| Compound | Symmetry | Method | Result |
|---|---|---|---|
| CsNiCl3-type RbCoCl₃ | - | MACE-MPA-0 (machine-learned potential) | unit-cell volume (10 atoms) 261.8 Å³; volume per atom 26.18 Å³ |
| GaB₂N₃ | Amm2 | r²SCAN+rVV10 | unit-cell volume 242.2 Å³; number of atoms in the cell 24; volume per atom 10.09 Å³ |
| NiAg₃ | P4/mmm | EAM (force field) | unit-cell volume (Z = 1) 63.53 Å³ |
| hexagonal antiperovskite Cs3AuO | P63/mmc | DFT-PBE | unit-cell volume 408.9 Å³; number of formula units Z 2; volume per atom 40.89 Å³ |
| KScHf₂O₆ | Amm2 | PET-OMAD-S+D3(BJ) (machine-learned potential) | unit-cell volume (20 atoms) 266.7 Å³ |
| Hf₃TiO₈ | C2/m | PET-OMAD-S (machine-learned potential) | unit-cell volume 284.1 Å³; number of formula units Z 2 |
| C40 CrSi2 | P6222 | revPBE | unit-cell volume 108.3 Å³; number of atoms in the cell 9 |
| Y₄GaAs₅ | Imm2 | PET-OMat-S (machine-learned potential) | unit-cell volume (20 atoms) 635.4 Å³ |
| zinc-blende CdSe | F-43m | DFT (r2SCAN) | unit-cell volume (8 atoms) 229.9 Å³ |
| TaW₂MoN₄ | P-6m2 | DFT-PBEsol | unit-cell volume 80.63 Å³; number of formula units Z 1 |
| LiNiSi | P-3m1 | DFT-PBE | unit-cell volume (6 atoms) 68.52 Å³ |
| Ti3RuPt2Si3 | P3m1 | MACE-MPA-0 (machine-learned potential) | unit-cell volume 153.6 Å³; number of atoms in the cell 9 |
| Pb₃Se₂Te | C2/m | DFT-PBEsol | unit-cell volume (12 atoms) 360.3 Å³ |
| Mg₂VO₃ | Immm | r²SCAN+U | unit-cell volume 114.8 Å³; number of atoms in the cell 12; volume per atom 9.570 Å³ |
| FeRuCo₆Si₈ | R3 | DFT-PBEsol | unit-cell volume (hexagonal axes) 524.5 Å³; number of atoms in the cell 48 |
| V2SiSe5 | C2/m | r²SCAN+rVV10 | unit-cell volume 701.4 Å³; number of atoms in the cell 32; volume per atom 21.92 Å³ |
| GeSiO4 | Cmmm | PET-OMat-S (machine-learned potential) | unit-cell volume 106.4 Å³; number of formula units Z 2 |
| Zn₃STe₂ | C222 | MACE-MPA-0 (machine-learned potential) | unit-cell volume (Z = 2) 284.8 Å³ |
| MoVC₂ | P-3m1 | DFT-PBE | unit-cell volume (4 atoms) 39.85 Å³ |
| MgO₂ | Fm-3m | MACE-MPA-0 (machine-learned potential) | unit-cell volume 134.5 Å³; number of formula units Z 4 |
| Li₂(N₃)Cl | C2/m | DFT (r2SCAN) | unit-cell volume (Z = 2) 160.8 Å³; volume per atom 13.40 Å³ |
| FeTaO₄ | P2/c | r²SCAN+U | unit-cell volume (Z = 2) 148.7 Å³; volume per atom 12.39 Å³ |
| Tl₂BiSbTe₄ | R-3m | r²SCAN+rVV10 | unit-cell volume (hexagonal axes) 815.8 Å³; number of formula units Z 3; volume per atom 33.99 Å³ |
| Rb₂Mg₃GeP₄ | C222 | r²SCAN+rVV10 | unit-cell volume 503.4 Å³; number of formula units Z 2 |